Computed values

Crystal, Space group, Method, Bulk modulus [GPa], expt.
AlGa4Zn3Y2, P-4m2, DFT (r2SCAN), 86, -
Fe4YbP12, Im-3, DFT (r2SCAN), 159, "bulk modulus = 167 GPa (filled skutterudite, high-pressure X-ray diffraction)"
Ir7Ni, Fm-3m, DFT (r2SCAN), 351, -
NiBa, R-3m, r²SCAN+rVV10, 22, -